First-principles data

Sc2Pt2GaGe3 (Cm) by DFT-r2SCAN -> number of electrons in occupied 4p states per Ga atom 2.3, occupied Ga 4p band centre relative to EF -3.71 eV, number of electrons in occupied 4s states per Ge atom 1.4, occupied Ge 4s band centre relative to EF -9.09 eV, number of electrons in occupied 4p states per Ge atom 2.9, occupied Ge 4p band centre relative to EF -3.82 eV
Nb2TaTe6 (Cm) by r²SCAN+rVV10 -> Fermi-level density of states 0.36 per eV per atom
AlAuS2 (R-3m), 600 K by DFT-r2SCAN -> lattice component of thermal conductivity (κl) 7.0 W/(m K), lattice thermal conductivity without isotope scattering 7.0 W/(m K), phonon thermal conductivity for a grain size of 100 nm 5.0 W/(m K), phononic thermal diffusivity 3.4 mm²/s, heat capacity at constant volume (Cv) 2.06 MJ/(m³ K), heat-capacity-weighted phonon–phonon linewidth in per cent of frequency 4.3
VTiCaO5 (C2/c) by r²SCAN+U shifted to the HSE06 gap -> n(589 nm) for E ⊥ bc 2.22, nb(589 nm) 2.34, refractive index nc at 589 nm 2.37
HfBa2O4 (Pbam) by DFT-r2SCAN -> EFG Vzz (Ba) -20.8 ×10²¹ V/m², (Vxx − Vyy)/Vzz at the Ba site 0.27, magnitude of CQ(Ba) 119 MHz, highest NQR transition frequency for Ba 60.0 MHz, EFG Vzz (Hf) 34.4 ×10²¹ V/m², (Vxx − Vyy)/Vzz at the Hf site 0.91
RhAsS4 (C2/m), holes by HSE06+SOC -> maximum S²σ/τ at 300 K 14 ×10¹⁰ W/(m K² s), maximum S²σ/τ at 600 K 38 ×10¹⁰ W/(m K² s), maximum S²σ/τ at 900 K 60 ×10¹⁰ W/(m K² s)
amorphous P13Se87 by r²SCAN+rVV10 (remark: a learned potential made the glass) -> isochoric specific heat capacity from harmonic phonons at 100 K 0.235 J/(g K), isochoric specific heat capacity from harmonic phonons at 150 K 0.278 J/(g K), isochoric specific heat capacity from harmonic phonons at 200 K 0.301 J/(g K), isochoric specific heat capacity from harmonic phonons at 250 K 0.314 J/(g K), isochoric specific heat capacity from harmonic phonons at 300 K 0.322 J/(g K), isochoric specific heat capacity from harmonic phonons at 400 K 0.330 J/(g K)
Cd2Mg2STe3 (Pmm2) by DFT (LDA) -> average electron effective mass 0.12 m₀
ScHfFeCu (P4mm) by r²SCAN+SOC -> μ₀M_spin 0.12 T
PuCr2K2S6 (C2/m) by r²SCAN shifted to the HSE06 gap -> calculated excess of the optical onset over the energy gap 0.33 eV, direct absorption onset at α = 10 μm⁻¹ 3.14 eV, absorption coefficient at 589 nm from direct transitions 0.00 per μm, ideal PCE at 0.5 μm absorber thickness (direct transitions only) 12.5 %
Fe2Sr3O8 (R-3m) by DFT-HSE06 -> calculated minimum direct band gap 1.81 eV
PrLi3Sb2 (P-3m1), holes by DFT-HSE06 -> largest ratio of power factor to scattering time at 300 K with a thermopower of at least 100 μV/K in magnitude 3.9 ×10¹⁰ W/(m K² s), largest ratio of power factor to scattering time at 600 K with a thermopower of at least 100 μV/K in magnitude 12 ×10¹⁰ W/(m K² s), largest ratio of power factor to scattering time at 900 K with a thermopower of at least 100 μV/K in magnitude 38 ×10¹⁰ W/(m K² s)
wurtzite GaN, Si–Li defect pair (Si_Ga–Li_Ga) by DFT-HSE06 -> E_bind for Fermi level at the valence band maximum (> 0 is attractive) 0.31 eV, E_bind for Fermi level in the middle of the gap (> 0 is attractive) 1.10 eV, E_bind for Fermi level at the conduction band minimum (> 0 is attractive) 1.10 eV, E_bind for neutral pair from neutral constituents (> 0 is attractive) 3.33 eV
In3CuP2Te2 (P-4m2) by DFT-r2SCAN -> volume per atom 27.9 Å³/atom
FeCuO2 (Pnma) by DFT-HSE06 -> calculated bandgap 2.99 eV [measured: FeCuO2 (delafossite, R-3m): band gap 1.5 eV (indirect, approximate)]
Be3TaN3 (P-6m2) by DFT-r2SCAN -> net magnetic moment μ 0.00 μB per atom